DFT results

- PdO2 in P63mc: rev-vdW-DF2 lowest ω_opt(Γ) (< 0 if imaginary) 35.15 1/cm, average κL at 300 K 181.6 W/(m·K), lattice thermal conductivity κ⊥ (normal to c) at 300 K 270.8 W/(m·K), average lattice thermal conductivity of the isotopically pure crystal at 300 K 219.8 W/(m·K)
- SiGe7 in P-4m2, at 8 GPa: HSE06 hybrid DFT lowest ω_opt(Γ) (< 0 if imaginary) 68.70 1/cm
- ordered Hf0.2Zr0.8Se2 in P-3m1, under uniaxial strain of +1% in the [11-20] direction: rVV10 lowest ω_opt(Γ) (< 0 if imaginary) 13.70 1/cm
- ordered Si0.5Ge0.5O2 in P1, at 2 GPa: HSE06 hybrid DFT lowest ω_opt(Γ) (< 0 if imaginary) 66.30 1/cm
- NbO4Sc in C2/m, under biaxial strain of +2.4% in the (001) plane, other dimensions fixed: MACE-MPA-0 (machine-learned potential) lowest ω_opt(Γ) (< 0 if imaginary) 35.45 1/cm
- ClGeI in Pnma, at the lattice parameters of SnClI: r2SCAN+rVV10 lowest ω_opt(Γ) (< 0 if imaginary) 22.18 1/cm
- BaAgAl3 in I4mm: GGA-PBEsol lowest ω_opt(Γ) (< 0 if imaginary) 92.05 1/cm, phonon-limited basal-plane resistivity at 300 K 19.83 μΩ·cm, phonon resistivity ρph parallel to c at T = 300 K 30.12 μΩ·cm, electron-phonon coupling parameter 0.457, conduction-electron mean free path at 300 K 6.827 nm
- KSbSn in R3m: PET-OMat-S+D3(BJ) (machine-learned potential) lowest ω_opt(Γ) (< 0 if imaginary) 86.77 1/cm
- CuHg2GaS4 in I-42m: BLYP lowest ω_opt(Γ) (< 0 if imaginary) 43.80 1/cm
- B2NiRe in Amm2: MACE-MPA-0 (machine-learned potential) (remark: doubtful: it relaxed to a cell whose proportions differ from the given one's by over 8%) lowest ω_opt(Γ) (< 0 if imaginary) 103.4 1/cm
- CGa2Ti6 in P4/mmm, under uniaxial strain of -2% in the [001] direction: r2SCAN meta-GGA lowest ω_opt(Γ) (< 0 if imaginary) 144.0 1/cm
- ordered In0.25Al0.75P0.5Sb0.5 in R3m, +0.5% biaxial strain parallel to (0001): GGA-PBEsol lowest ω_opt(Γ) (< 0 if imaginary) 40.37 1/cm